Computed values

Calculations on Heusler Ru2CrGe (absolute temperature 600 K) with r2SCAN yield a median free path (heat carriers) of 13 nm, a median speed (heat carriers) of 2.4 km/s and a median lifetime (heat carriers) of 5.4 ps. With r2SCAN+rVV10, we obtain for C9H7NaO7 (space group P-1) a gap slope with pressure of -44.5 meV/GPa, a theoretical gap slope with log volume of 0.93 eV, a theoretical least direct gap slope with log volume of 0.70 eV and a hydrostatic bulk modulus of 20.9 GPa. With r2SCAN, we obtain for Sc3RhPtGa3Ge (space group P-6) a field gradient Vzz (Ga) of 6.85 ×10²¹ V/m², a field gradient's asymmetry (Ga) of 0.02, a quadrupole coupling size (Ga) of 28.3 MHz, a highest NQR line (Ga) of 14.2 MHz, a field gradient Vzz (Ge) of -9.29 ×10²¹ V/m² and a field gradient's asymmetry (Ge) of 0.00. Calculations on FeNb3S6 (space group P6322) with r2SCAN yield a mean Bader charge (Fe) of 1.12 e, a mean Bader charge (Nb) of 1.59 e and a mean Bader charge (S) of -0.98 e. With r2SCAN, we obtain for Hg(AsF6)Cl (space group C2) a mean Bader basin volume (Hg) of 21.7 Å³, a mean Bader basin volume (As) of 5.0 Å³, a mean Bader basin volume (Cl) of 27.4 Å³ and a mean Bader basin volume (F) of 14.9 Å³. With r2SCAN, we obtain for Sc2Ir5AlSi2 (space group P4/mbm) a states at the Fermi level per eV per atom of its element (Sc 3d) of 0.28, a states at the Fermi level per eV per atom of its element (Ir 5d) of 0.23, a states at the Fermi level per eV per atom of its element (Al 3p) of 0.10 and a states at the Fermi level per eV per atom of its element (Si 3p) of 0.12. With r2SCAN shifted to the HSE06 gap, we obtain for Sr5Al2Si2N8 (space group Pbcn) a refractive index at 589 nm (along a) of 2.20, a refractive index at 589 nm (along b) of 2.25 and a refractive index at 589 nm (along c) of 2.19. Calculations on Hf vacancy in HfOS (space group P213) (in the growth that favours it most) with r2SCAN with HSE06 band edges (remark: further charges may be stable) yield a formation energy with Fermi level at valence band top (charge +2) of 2.39 eV, a formation energy with Fermi level at valence band top (charge 0) of 5.38 eV, a formation energy with Fermi level at valence band top (charge -2) of 9.07 eV, a formation energy with Fermi level at valence band top (charge -3) of 10.06 eV and a formation energy with Fermi level at valence band top (charge -4) of 12.00 eV. With r2SCAN, we obtain for Mg14CrZn (space group Amm2) a largest spin moment within a sphere of 4.03 μB. Calculations on Fr2AsIBr4 (space group I4mm) (cell parameters taken from Fr2PIBr4) with r2SCAN yield a lowest optical phonon at the zone centre (negative if imaginary) of 26.89 cm⁻¹, a mean electronic relative permittivity of 3.402, a long-wavelength refractive index (mean over directions) of 1.844 and a birefringence (extraordinary less ordinary index) of -0.129. Calculations on Ba5Eu8Zn4O21 (space group I4/m) with r2SCAN yield an electron mass (in the ab plane) of 18 m_e and an electron mass (along c) of 43 m_e. Calculations on Ra (space group Im-3m) with r2SCAN yield an absorption of a small sphere in water (400 to 700 nm) of 44 μm²/μm³ and an absorption of a small sphere in water (700 to 1350 nm) of 8.1 μm²/μm³. With LDA, we obtain for Au4S3 (space group I41/amd) a density of states within about 0.4 eV of the Fermi level of 0.419 states/eV per atom. With HSE06, we obtain for Ga4Bi3As (space group P-43m) a theoretical band gap of 0.00 eV. With r2SCAN+rVV10, we obtain for SbSe2 (space group P-3m1) a states at the Fermi level per eV per atom of its element (Sb 5s) of 0.32, a states at the Fermi level per eV per atom of its element (Sb 5p) of 0.051 and a states at the Fermi level per eV per atom of its element (Se 4p) of 0.58. With r2SCAN, we obtain for Co2NiGa4 (space group I4/mmm) a quadrupole coupling size (Ni) of 8.06 MHz, a highest NQR line (Ni) of 4.03 MHz, a field gradient Vzz (Ga) of 8.77 ×10²¹ V/m², a field gradient's asymmetry (Ga) of 0.20, a quadrupole coupling size (Ga) of 36.3 MHz and a highest NQR line (Ga) of 18.3 MHz. With r2SCAN, we obtain for CuU3O10 (space group P-1) (absolute temperature 300 K) a lattice thermal conductivity within one 100 nm grain (a) of 3.1 W/(m K), a lattice thermal conductivity within one 100 nm grain (b) of 2.7 W/(m K) and a lattice thermal conductivity within one 100 nm grain (c) of 3.3 W/(m K). With r2SCAN + SOC, we obtain for Bi2Sn5S8 (space group P-3m1) (remark: The undoped crystal's own electrons and holes change the coefficient by 10 μV/K or more up to 10²⁰ per cm³ at 300 K, up to 10²⁰ at 600 K and up to 10²⁰ at 900 K, and the second set's often at heavier doping and lower temperature too. Those values hang on the overlap, and on giving electrons and holes the same relaxation time. r2SCAN can close a real gap. HSE06 gives these bands no gap) a undoped Seebeck coefficient with scattering by density of states (300 K) of 2 μV/K, a undoped Seebeck coefficient with scattering by density of states (600 K) of -13 μV/K and a undoped Seebeck coefficient with scattering by density of states (900 K) of -15 μV/K. With PBEsol, we obtain for MgTiPtZn (space group F-43m) a bulk modulus of 134 GPa. Calculations on CaFeGaO4 (space group Cmcm) with r2SCAN+U yield a gap slope with pressure of -2.0 meV/GPa, a theoretical gap slope with log volume of 0.24 eV, a theoretical least direct gap slope with log volume of 0.22 eV, a log moment slope with log volume of 0.02 and a hydrostatic bulk modulus of 118 GPa. Calculations on Ti2Rh3 (space group I4/mmm) with r2SCAN yield a unscreened plasma energy of free electrons of 3.88 eV, a least unscreened plasma energy over polarisations of 3.75 eV, a lowest plasmon of 10.63 eV, a sunlight absorbed by an opaque piece of 44 %, a daylight through a 10 nm film of 19 % and a width of hyperbolic range of 0.00 eV. Calculations on 2H-BaNiO3(10-10) surface (space group P63/mmc) (Ba termination above O, from the bulk band edges) with HSE06 yield a surface ionization energy of 5.21 eV. Calculations on GdCrI6 (space group C2) with r2SCAN+U+rVV10 yield a band centre from the valence band top (filled shells, I 5p) of -1.71 eV. With r2SCAN+rVV10, we obtain for RbLiRhCl6 (space group C2) a volume of 26.5 Å³ per atom. Calculations on Sc5PS5 (space group C2/m) with r2SCAN yield a formation energy of -2.13 eV per atom. Calculations on Ag3F4 (space group I-42d) with r2SCAN yield a Curie temperature of 21 K, a mean field temperature of 26 K, a Curie Weiss temperature of 26 K, a magnon bandwidth of 21 meV, a spin wave stiffness of 68 meV Å² and an exchange stiffness of 0.29 pJ/m. With r2SCAN+rVV10 and r2SCAN, we obtain for NaBaBi (space group P-62m) an electron Frohlich coupling of 0.479, an electron polaron binding of 6.9 meV, an electron polaron mass of 0.12 m_e, a hole Frohlich coupling of 0.794, a hole polaron binding of 12 meV and a hole polaron mass of 0.28 m_e. Calculations on Cu2Al3 (space group P-3m1) with r2SCAN yield a formation energy of -0.19 eV per atom. With r2SCAN, we obtain for Sc5P4Se (space group I4/m) a surface energy of the lowest termination of the easiest face of 0.75 J/m² and a work function of the lowest termination of the easiest face of 3.78 eV. With PBEsol+DMFT, we obtain for Co4ZnSi3 (space group R3) ((0001) in-plane biaxial strain of -2.4%, no out-of-plane cell relaxation) a largest lasting moment of a d shell in the paramagnet of 0.217 μB, a largest instantaneous moment of a d shell of 1.322 μB and a mass enhancement of the quasiparticles of 1.401. Calculations on La2PdSn4 (space group Amm2) with r2SCAN yield a mean Bader basin volume (La) of 24.4 Å³, a mean Bader basin volume (Pd) of 22.7 Å³ and a mean Bader basin volume (Sn) of 30.1 Å³. With r2SCAN+rVV10, we obtain for Cs10O3Br4 (space group I4/mmm) a hole mass (in the ab plane) of 0.94 m_e.